formula, symmetry, case, method, remark, result, expt.
CdSe(10-10) with a Ti2Ga3 overlayer, -, -, r²SCAN with HSE06 band edges, this method failed its lab check, ΦBn -0.18 eV; ΦBp 1.60 eV, -
GeSiCSn, "I2_12_12_1, orthorhombic", -1% strain applied along the [010] axis, GW (G0W0 from r²SCAN), -, calculated band gap 0.81 eV, -
InAl3P4, "P3m1, trigonal", -, r²SCAN, -, minimum optical phonon frequency ω_min at the Γ point (imaginary modes negative) 61.00 1/cm; mean electronic dielectric constant ε∞ 7.792; polarization-averaged long-wavelength refractive index 2.791; optical birefringence (extraordinary minus ordinary) 0.079, -
Ba4Ag3Cu, Pmm2, "neutral Ba vacancy (next to 5 Ag and 2 Cu), 32-atom cell", GGA-PBEsol, -, electronic DOS in a window of about ±0.4 eV centered on the Fermi energy 0.726 states/eV per atom, -
Au3TaTe4, P-43m, "(111) surface, ending in Ta over 4 Te and, on the other side, ending in 3 Au over 4 Te", r²SCAN+rVV10, -, averaged surface energy E_surf 0.55 J m-2; mean tensile surface stress τ (in-plane average) -0.2 N/m, -
HgZn2Te3, "Cc, monoclinic", "Te self-interstitial (Te(i)), at the allowed chemical potentials that minimize its formation energy", r²SCAN+rVV10 with HSE06 band edges, -, defect formation energy at mid-gap 2.43 eV, -
SrAu2GeS2Se2, "C2, monoclinic", -, PET-OMat-S (machine-learned potential), -, B0 22 GPa, -
MnF5, "Pnma, orthorhombic", -, r²SCAN+U+rVV10, has imaginary modes, frequency of the most unstable phonon mode -53 1/cm; highest phonon frequency ω_max 775 1/cm; frequency of the uppermost LO branch as q → 0 775 1/cm, -
Sc4SbAsTe2, "P2/m, monoclinic", -, r²SCAN, -, product of resistivity and electron mean free path along the least favourable axis 27.7 ×10⁻¹⁶ Ω m², -
Ag3Rh(PO4)2, "C2/m, monoclinic", electrons in the conduction band, r²SCAN + SOC, -, peak relaxation-time-normalized power factor at 300 K 19 ×10¹⁰ W/(m K² s); peak relaxation-time-normalized power factor at 600 K 36 ×10¹⁰ W/(m K² s); peak relaxation-time-normalized power factor at 900 K 43 ×10¹⁰ W/(m K² s), -
Mg2VO3, "I4/mmm, tetragonal", -, r²SCAN, -, magnetic moment per atom 0.00 μB/atom, -
C14H14CoO7, "C2/c, monoclinic", -, r²SCAN+rVV10, -, EFG tensor eigenvalue Vzz for Co 11.3 ×10²¹ V/m²; (Vxx − Vyy)/Vzz at the Co site 0.75; magnitude of the Co quadrupole coupling constant 114 MHz; highest Co NQR frequency 23.0 MHz, -
TaNbCSe2, "P3m1, trigonal", -, r²SCAN+rVV10, -, formation energy from the elements -0.92 eV per atom, -
HfIn, "P2/m, monoclinic", -, r²SCAN, -, Hf 5d orbital occupancy per atom 3.1; occupied Hf 5d band centre relative to EF -1.76 eV; In 5s orbital occupancy per atom 1.0; occupied In 5s band centre relative to EF -6.38 eV; In 5p orbital occupancy per atom 2.2; occupied In 5p band centre relative to EF -3.22 eV, -
rock-salt lead sulfide, -, -, HSE06+D3, -, aggregate shear modulus 35.7 GPa; aggregate Young's modulus 90.4 GPa; isotropic Poisson's ratio 0.266; elastic constant C11 164 GPa; elastic constant C12 14.6 GPa; elastic constant C13 14.6 GPa, "shear modulus = 33 GPa (cubic, polycrystal, 293 K), Young's modulus = 70.2 GPa (rock salt, ultrasonic sound velocity), Poisson's ratio = 0.28 (rock salt, ultrasonic sound velocity), C11 = 127 GPa (rock salt, 300 K), C12 = 29.8 GPa (cubic)"
Zr2Ta3NbN2, P4mm, -, r²SCAN+SOC, -, V/N 15.4 Å³ per atom, -